| compound | symmetry | system | method | result |
|---|---|---|---|---|
| Ca3GeO0.25N0.75 | Pm-3m | random alloy | DFT-r2SCAN | mean magnitude of m_s(Ge) inside atomic spheres 0.09 μ_B |
| GdxY1−xTaO4 (x = 0.375) | C2/c | random alloy | DFT-r2SCAN | mean magnitude of m_s(Gd) inside atomic spheres 6.87 μ_B |